Calculated properties

With r2SCAN+Gutzwiller, we obtain for orthorhombic Ca3Lu2CrFe4C10 (No. 38) a ratio of the Gutzwiller effective mass to the band mass of 1.16 and a single-component local moment m_rms of the most magnetic site within the Gutzwiller approximation (GA) of 1.81 Bohr magnetons.